DFT results

r²SCAN+rVV10 run on a-Zn0.69Hf0.26Si0.05O1.31 (remark: a learned potential made the glass; this method failed its lab check; its conductivities tend to be low) finished: thermal conductivity (Allen-Feldman, 100 K) = 0.418 W m-1 K-1, thermal conductivity (Allen-Feldman, 150 K) = 0.544 W m-1 K-1, thermal conductivity (Allen-Feldman, 200 K) = 0.631 W m-1 K-1, thermal conductivity (Allen-Feldman, 250 K) = 0.691 W m-1 K-1, thermal conductivity (Allen-Feldman, 400 K) = 0.785 W m-1 K-1, thermal conductivity (Allen-Feldman, 500 K) = 0.813 W m-1 K-1
r²SCAN+rVV10 run on marcasite-type NiSb2 (010)/monoclinic Cu2SiSe3 (010) interface (remark: this method failed a lab check: work of separation) finished: W_sep = 1.13 J m-2
r2SCAN meta-GGA run on HfSc2MgS6 (R3) finished: calculated E_gap = 2.04 eV
r2SCAN meta-GGA run on Zn12Sc (I4/mmm) finished: stiffness matrix element C11 = 197 GPa, stiffness matrix element C12 = 42.5 GPa, stiffness matrix element C13 = 63.7 GPa, stiffness matrix element C33 = 148 GPa, stiffness matrix element C44 = 61.2 GPa, stiffness matrix element C66 = 49.3 GPa
HSE06 hybrid DFT run on Sn2ScLiO6 (R3), +1.2% [0001] uniaxial strain finished: lowest zone-center optical phonon frequency (negative if imaginary) = 159.1 1/cm
PBEsol+DMFT at 600 K with a fixed double counting run on Ni2Co2MgY (Imm2) finished: magnetic-ion PDOS normalized to the total DOS at the poorer DMFT gap edge (0 when the gap is absent or determined by a wide band) = 0.00 %, DMFT average long-lived local moment per Co atom = 0.64 μ_B
r2SCAN meta-GGA run on Zn5IrRh2 (I4/mmm) finished: stiffness matrix element C11 = 236 GPa, stiffness matrix element C12 = 159 GPa, stiffness matrix element C13 = 162 GPa, stiffness matrix element C33 = 228 GPa, stiffness matrix element C44 = 115 GPa, stiffness matrix element C66 = 116 GPa
r2SCAN meta-GGA run on ZnCd4S5 (R3m) finished: E_hull = 24 meV/atom, crystal binding energy relative to isolated atoms = 2.87 eV per atom, crystallographic density Dx = 4.64 g cm⁻³
r²SCAN+U run on TiNiAsO6 (P-31c) finished: average QTAIM charge of Ni = 1.47 e, average QTAIM charge of Ti = 2.39 e, average QTAIM charge of As = 2.88 e, average QTAIM charge of O = -1.12 e
r2SCAN meta-GGA run on AlPtPdNi (Pmmm) finished: number of electrons in occupied 3p states per Al atom = 2.1, centre of gravity of the occupied Al 3p states with respect to the Fermi energy = -4.53 eV
rev-vdW-DF2 run on SnTaZr2Se8 (Pm), two-dimensional crystal, layer number N = 1 finished: work function = 5.49 eV
HSE06 + SOC run on IrSbTe (P213), holes finished: maximum power factor divided by relaxation time at room temperature = 32 ×10¹⁰ W/(m K² s), maximum power factor divided by relaxation time at 600 K = 72 ×10¹⁰ W/(m K² s), maximum power factor divided by relaxation time at 900 K = 92 ×10¹⁰ W/(m K² s)
r²SCAN+rVV10 run on GaBaSbS4 (P21/m) finished: stiffness matrix element C11 = 21.4 GPa, stiffness matrix element C12 = 7.9 GPa, stiffness matrix element C13 = 24.0 GPa, stiffness matrix element C22 = 80.0 GPa, stiffness matrix element C23 = 11.2 GPa, stiffness matrix element C33 = 51.0 GPa
r²SCAN+rVV10 run on Bi4GaIn3 (P-43m) finished: wavelength at the reflectance minimum = 460 nm, dip reflectance = 49 %
HSE12 run on (010)-oriented Au5Sc surface (C2/m), 8.1 Å thick film (remark: doubtful: it includes the strain energy of another functional's geometry) finished: surface energy = 1.20 J m-2
r2SCAN meta-GGA run on USiSe (I4/mmm) finished: Drude plasma frequency = 3.21 eV, root-mean-square Fermi velocity = 3.64 ×10⁵ m/s, ρ0λ product = 27.8 ×10⁻¹⁶ Ω m², lowest free-carrier plasma energy = 0.89 eV, maximum Drude plasma frequency = 3.88 eV, resistivity × MFP along the best axis = 19.5 ×10⁻¹⁶ Ω m²
HSE06 hybrid DFT run on wurtzite CdO (P63mc) finished: calculated smallest direct gap = 1.10 eV, crystallographic density Dx = 6.54 g cm⁻³; vs experimental value: CdO (Fm-3m): smallest direct gap 2.2 eV, density 8.15 g/cm³ (293 K, crystalline)
r2SCAN meta-GGA run on Rh2RuTa3 (Imma) finished: Fermi-level density of states g(EF) in the presence of SOC = 0.85 per eV per atom, E_coh (SOC) = 6.96 eV per atom
r2SCAN meta-GGA run on (112)-oriented Cu6CaGe2 surface (Cmcm) (remark: perhaps lowered by a distortion) finished: surface energy = 1.12 J m-2
HSE06 + SOC run on Cd2TeS (P-4m2), electrons finished: Seebeck coefficient α for a doping density of 1e+18/cm³ at 600 K = -328 μV K⁻¹, Seebeck coefficient α for a doping density of 1e+19/cm³ at 600 K = -150 μV K⁻¹, Seebeck coefficient α for a doping density of 1e+20/cm³ at 600 K = -48 μV K⁻¹
r²SCAN+rVV10 run on PaBa2LiS5 (Cmc21) finished: VBM-referenced center of mass of the occupied S 3p partial DOS = -1.54 eV
r2SCAN meta-GGA run on PtIr3 (R-3m) finished: N(EF) = 1.04 per eV per atom
r²SCAN with HSE06 band edges run on Y6SeO12 (R-3), carbon replacing oxygen (C_O), Wyckoff site 18f, x = 0.03, y = 0.23, z = 0.4, chemical potentials fixed by the decomposition phases (remark: further charges may be stable) finished: E_form (EF at midgap) = 9.37 eV
r2SCAN meta-GGA run on Pt6MgU (P4/mmm) finished: enthalpy of formation = -0.79 eV per atom